Simulation summary

We ran r2SCAN+rVV10 on AsO₃Tl (P3̄1c, trigonal) and found that its mh (∥ ab) is 0.90 m_e and its mh* (∥ c) is 0.28 m_e.

When AgHf2(PO4)3 (R-3c) is calculated with r2SCAN meta-GGA, the mh (∥ ab) is 6.5 m_e and the mh* (∥ c) is 2.7 m_e.

When AgBi₃O₁₀P₂ (P1, triclinic) is calculated with r2SCAN meta-GGA, the hole effective mass at 2° from the c axis is 1.2 m_e, the hole effective mass at 8° from the normal to the ac plane is 5.4 m_e and the hole effective mass at 8 degrees from the direction perpendicular to the bc plane is 19 m_e.

We ran r2SCAN+rVV10 on RbSrGeCl5 (C2/c) and found that its hole effective mass at 8 degrees from the direction perpendicular to the bc plane is 1.3 m_e, its hole effective mass at 8° from the c axis is 8.3 m_e and its mh* (∥ b) is 13 m_e.

When Li3Ce2PuS6 (C2/m) is calculated with r2SCAN meta-GGA, the mh* (∥ b) is 22 m_e and the hole effective mass along [100] is 33 m_e.

We ran r2SCAN meta-GGA on Ca₂O₄Ti (I4/mmm, tetragonal) and found that its mh (∥ ab) is 2.2 m_e and its mh* (∥ c) is 0.88 m_e.

We ran r2SCAN+rVV10 on C₃H₁₂N₁₂O₂ (P1̄, triclinic) and found that its hole effective mass at 24° from the normal to the ac plane is 5.1 m_e, its mh* at 18° from [11̄1] is 21 m_e and its mh* at 22° from [101̄] is 44 m_e.

When Cl₃ITa (Immm, orthorhombic) is calculated with r2SCAN+rVV10, the hole effective mass along [100] is 4.2 m_e and the mh* (∥ c) is 30 m_e.

When Ca₂GaIrO₆ (C2/m, monoclinic) is calculated with r2SCAN meta-GGA, the hole effective mass at 17 degrees from the direction perpendicular to the bc plane is 2.5 m_e, the hole effective mass at 17° from the c axis is 4.1 m_e and the mh* (∥ b) is 5.9 m_e.

We ran r2SCAN+rVV10 on C20H22O4 (C2) and found that its mh* (∥ b) is 2.5 m_e and its mh* at 8° from [101] is 14 m_e.

When CaFeO₆Ti₂ (P4₂/nmc, tetragonal) is calculated with r2SCAN+U, the mh (∥ ab) is 13 m_e and the mh* (∥ c) is 9.7 m_e.

When BiCl₆Tm (C2, monoclinic) is calculated with r2SCAN+rVV10, the hole effective mass at 13 degrees from the direction perpendicular to the bc plane is 2.1 m_e, the hole effective mass at 13° from the c axis is 4.1 m_e and the mh* (∥ b) is 5.3 m_e.

We ran r2SCAN+U on CoMg₁₄NiO₁₆ (Pmmm, orthorhombic) and found that its hole effective mass along [100] is 5.1 m_e and its mh* (∥ b) is 10 m_e.

When CsNaNbOF5 (Pbcn) is calculated with r2SCAN meta-GGA, the hole effective mass along [100] is 9.8 m_e.

When Br₆CsPTl₂ (R3m, rhombohedral) is calculated with r2SCAN+rVV10, the mh (∥ ab) is 2.0 m_e and the mh* (∥ c) is 0.82 m_e.

We ran r2SCAN+U on Ag₅Cr₂F₁₂ (C2/m, monoclinic) and found that its mh* (∥ b) is 6.1 m_e and its hole effective mass along [100] is 6.2 m_e.

We ran r2SCAN+rVV10 on C15H10O2 (P-1) and found that its mh* at 7° from [111] is 0.92 m_e and its mh* at 13° from [111̄] is 2.5 m_e.

When hexagonal GaInO₃ (P6₃/mmc, hexagonal) is calculated with r2SCAN meta-GGA, the mh (∥ ab) is 4.1 m_e and the mh* (∥ c) is 1.5 m_e.

When NiMn2O8 (P-3) is calculated with r2SCAN+U+rVV10, the mh (∥ ab) is 1.7 m_e and the mh* (∥ c) is 12 m_e.

When C₁₂H₁₂N₄O₃ (P1̄, triclinic) is calculated with r2SCAN+rVV10, the m*h (∥ [011]) is 1.9 m_e, the mh* at 10° from [11̄1] is 5.4 m_e and the mh* at 18° from [110] is 25 m_e.

We ran r2SCAN+rVV10 on In₄S₃ (Pnnm, orthorhombic) and found that its mh* (∥ b) is 0.18 m_e, its hole effective mass along [100] is 0.45 m_e and its mh* (∥ c) is 1.7 m_e.

When C₈H₂₀NiO₈ (P1̄, triclinic) is calculated with r2SCAN+rVV10, the hole band mass in a direction inclined at 2° to [100] is 38 m_e.

When C₆H₁₅ClN₂O (P2₁, monoclinic) is calculated with r2SCAN+rVV10, the mh* (∥ b) is 7.3 m_e.

When BiNaSe₃Sr (P2₁/m, monoclinic) is calculated with r2SCAN+rVV10, the mh* (∥ b) is 1.2 m_e, the m*h (∥ [101̄]) is 1.3 m_e and the mh* at 19° from [101] is 3.8 m_e.

When Ba₄Fe₃O₁₂Y (P1̄, triclinic) is calculated with r2SCAN+U, the hole effective mass at 25° from the normal to the ac plane is 0.82 m_e, the mh* at 8° from [111] is 3.1 m_e and the hole band mass in a direction inclined at 27° to [100] is 4.0 m_e.

When C₁₇H₁₃AgClN₃O₄S (P1̄, triclinic) is calculated with r2SCAN+rVV10, the hole effective mass mh* at 14° from the (001) normal is 11 m_e and the hole band mass in a direction inclined at 8° to [100] is 18 m_e.

When Cs2CuBr2Cl2 (Cmce) is calculated with r2SCAN+rVV10, the mh* (∥ c) is 1.9 m_e, the mh* (∥ b) is 1.9 m_e and the hole effective mass along [100] is 28 m_e.

When CoKS₃Ti (P2₁/m, monoclinic) is calculated with r2SCAN meta-GGA, the mh* (∥ b) is 2.0 m_e and the m*h (∥ [101]) is 4.2 m_e.

When Cl₉Cs₃Ge₂Sr (P3̄m1, trigonal) is calculated with r2SCAN+rVV10, the mh (∥ ab) is 0.50 m_e and the mh* (∥ c) is 0.58 m_e.

We ran r2SCAN+rVV10 on Dy4N2Te3 (P21/c) and found that its mh* (∥ b) is 0.19 m_e, its hole effective mass mh* at 13° from the (001) normal is 1.4 m_e and its hole band mass in a direction inclined at 13° to [100] is 3.1 m_e.

When AsBeNaO₄ (I4̄, tetragonal) is calculated with r2SCAN meta-GGA, the mh (∥ ab) is 3.3 m_e and the mh* (∥ c) is 2.5 m_e.

We ran r2SCAN meta-GGA on Al₂K₂O₇Sb₂ (P3̄m1, trigonal) and found that its mh (∥ ab) is 7.9 m_e and its mh* (∥ c) is 1.4 m_e.